Computed values

1. SrMg2P2 [I4/mmm]: PBEsol conventional cell volume (Z = 2) 220.3 Å³, volume per atom 22.03 Å³
2. Al1 As1 Ga3 N3 [Pm]: rMS-RPBEl unit cell volume (Z = 1) 110.2 Å³, volume per atom 13.78 Å³